DFT results

Formula & Symmetry & System & Theory & Remark & Result \\
\hline
orthorhombic NiAuSn & #62 & - & r2SCAN & - & mean net atomic charge of Ni from Bader analysis -0.08 e; mean net atomic charge of Au from Bader analysis -0.61 e; mean net atomic charge of Sn from Bader analysis 0.69 e \\
CsLi2TeI & I4mm & - & r²SCAN+rVV10 & - & NN Li–Te separation 2.70 Å; NN Li–I separation 2.91 Å; NN Cs–Te separation 3.91 Å \\
tetragonal Mg$_{4}$RhZn & #140 & - & r2SCAN & - & reflectance at 450 nm 59 %; reflectance at 550 nm 67 %; reflectance at 633 nm 71 %; reflectance at 650 nm 71 % \\
(101) tetragonal SrAg$_{2}$Ge$_{2}$ surface & #139 & Sr-terminated, with Ag beneath & r2SCAN & - & workfunction 2.0 eV \\
monoclinic Cu$_{2}$NiSnO$_{4}$ & #10 & at 600 K & r²SCAN+U & - & frequency ω at which the normalized cumulative κ$_{L}$ of 100 nm grains reaches 50% 103 1/cm; frequency ω at which the normalized cumulative κ$_{L}$ of 100 nm grains reaches 90% 242 1/cm \\
Pt8Ga2Sn & C2/m & - & r2SCAN & - & reflectance at 450 nm 51 %; reflectance at 550 nm 56 %; reflectance at 633 nm 60 %; reflectance at 650 nm 61 % \\
monoclinic CaZn$_{11}$Ge & #12 & - & r2SCAN & - & nearest-neighbour Zn–Zn distance 2.52 Å; NN Zn–Ge separation 2.62 Å; NN Ca–Zn separation 3.16 Å \\
hexagonal SrP(10-10)/tetragonal barium titanate (100) heterojunction & - & - & r²SCAN+rVV10 with HSE06 band edges & - & VBO (SrP − BaTiO$_{3}$) 3.19 eV; CBO (SrP − BaTiO$_{3}$) 1.04 eV \\
NdVO3 & P-1 & - & HSE06 & - & ion-clamped dielectric constant 4.91; refraction index 2.22; birefringence 0.125; reflectivity below the band gap 0.143; α$_{e}$ 8.04 Å³ per formula unit \\
monoclinic Rb$_{3}$Sr$_{2}$PuO$_{6}$ & #12 & - & HSE06 & - & calculated E$_{gap}$ 3.1 eV \\
tetragonal Al$_{2}$GeS & #122 & - & r2SCAN & - & α$_{e}$ 0.327; electron polaron binding energy 15 meV; conduction-band polaron mass 0.41 m_e; Fröhlich coupling constant α for holes 0.419; polaronic binding energy of a hole 20 meV; polaron-renormalised hole mass 0.63 m_e \\
angelellite (Fe$_{4}$O$_{3}$(AsO$_{4}$)$_{2}$) & - & - & r²SCAN+U & without LO-TO splitting & highest Γ-point phonon frequency 866 1/cm \\
rhombohedral Sc$_{2}$PTe & #160 & - & r2SCAN & - & position of the reflectivity dip 610 nm; R$_{min}$ at the reflectivity dip 35 % \\
trigonal Rb$_{3}$PbMn$_{2}$Br$_{9}$ & #164 & - & HSE06 & - & calculated E$_{gap}$ 3.6 eV \\
monoclinic C$_{4}$H$_{7}$N$_{3}$O$_{2}$S & #13 & - & r²SCAN+rVV10 & - & electric field gradient V$_{zz}$ at S 21.5 ×10²¹ V/m²; electric field gradient asymmetry η at the sulfur nucleus 0.56; magnitude of e²qQ/h at the S site 36.1 MHz; S NQR frequency ν$_{NQR}$ (highest line) 19.0 MHz \\
tetragonal BaPd$_{9}$Ge$_{2}$ & #141 & - & r2SCAN & - & reflectance at 450 nm 58 %; reflectance at 550 nm 59 %; reflectance at 633 nm 60 %; reflectance at 650 nm 60 % \\
cubic Ga$_{4}$SbAs$_{3}$ & #215 & - & r²SCAN+rVV10 & - & total magnetic moment per atom 0.0 μB/atom \\
triclinic TlAg$_{2}$TcBr$_{8}$ & #2 & - & r²SCAN+rVV10 & - & electric field gradient V$_{zz}$ at Tl 18.3 ×10²¹ V/m²; electric field gradient asymmetry η at the thallium nucleus 0.77; electric field gradient V$_{zz}$ at Ag -6.11 ×10²¹ V/m²; electric field gradient asymmetry η at the silver nucleus 0.52; electric field gradient V$_{zz}$ at Tc 3.46 ×10²¹ V/m²; electric field gradient asymmetry η at the technetium nucleus 0.22 \\
tetragonal Ag$_{4}$SiTe$_{5}$ & #79 & - & r²SCAN+rVV10 & - & N(E$_{F}$) 0.35 per eV per atom \\
orthorhombic CsKAgTeBr & #36 & - & r²SCAN+rVV10 & - & total magnetic moment per atom 0.0 μB/atom \\
(111) L12 VCo$_{3}$ surface & - & 6.0 Å film & PBEsol & doubtful & surface energy γ 3.0 J/m^2 \\
Cr5Rh6Zn & Immm & - & r2SCAN & - & N(E$_{F}$) 0.92 per eV per atom \\
monoclinic Rb$_{2}$MgBe$_{2}$Se$_{4}$ & #12 & - & r2SCAN & - & hole effective mass along b 0.31 m_e; hole effective mass m$_{h}$* at 4° from the (100) normal 14 m_e; hole effective mass at 4° from the c axis 33 m_e \\
MgRh2Pt & Imma & - & r2SCAN & - & product of resistivity and electron mean free path along the least favourable axis 9.18 ×10⁻¹⁶ Ω m² \\
trigonal Pb$_{4}$CdSnTe$_{6}$ & #164 & - & PET-MAD-S 1.6 (machine-learned potential) & - & C$_{44}$ 27.04 GPa; Poisson's ratio from the Hill-averaged bulk and shear moduli 0.309; polycrystalline longitudinal elastic wave velocity v$_{l}$ 2.893 km/s; isotropic aggregate V$_{S}$ 1.522 km/s; Debye temperature (elastic) 157.2 K \\
hexagonal Sr$_{3}$Ta$_{6}$Si$_{4}$O$_{26}$ & #189 & Al-for-Si substitution & r²SCAN with HSE06 band edges & further charges may be stable & emission linewidth at 300 K for electron capture by the 0 charge state 0.80 eV \\
monoclinic Ca$_{5}$AgO$_{6}$ & #12 & - & r2SCAN & - & number of electrons in occupied 4d states per Ag atom 9.6; DOS-weighted average of E − E$_{VBM}$ over occupied Ag 4d states -3.18 eV; number of electrons in occupied 2p states per O atom 5.3; DOS-weighted average of E − E$_{VBM}$ over occupied O 2p states -1.81 eV \\
monoclinic K$_{2}$U$_{2}$ZrSe$_{6}$ & #12 & - & HSE06 & - & calculated minimum direct band gap 0.47 eV \\
orthorhombic Ca$_{2}$Pd$_{2}$Si & #43 & - & r2SCAN & - & N(E$_{F}$) 0.25 per eV per atom \\
trigonal TlAgZnF$_{6}$ & #163 & - & r²SCAN + SOC & - & r2SCAN band gap with spin-orbit coupling 0.80 eV \\
cubic titanium nickel tin (110)/cubic germanium(110) interface & - & - & r²SCAN+rVV10 & - & ideal work of separation (W$_{sep}$) 3.30 J/m^2; smallest cross-interface atomic separation 2.31 Å; interfacial dipole energy 0.0697 eV \\
hexagonal Zn$_{2}$In$_{2}$S$_{5}$ & #186 & hole-type charge carriers & r²SCAN + SOC & The undoped crystal's own electrons and holes change the coefficient by 10 μV/K or more up to 10¹⁹ per cm³ at 600 K and up to 10¹⁹ at 900 K, and the second set's often at heavier doping and lower temperature too. Those values, of which some even have their sign reversed, hang on the gap, and on giving electrons and holes the same relaxation time. r2SCAN usually makes a gap too narrow. HSE06 gives these bands a gap of 0.85 eV & Seebeck coefficient (1e+19 cm⁻³ doping, 900 K) 143 μV/K; Seebeck coefficient (1e+20 cm⁻³ doping, 900 K) 241 μV/K; Seebeck coefficient (1e+21 cm⁻³ doping, 900 K) 51 μV/K \\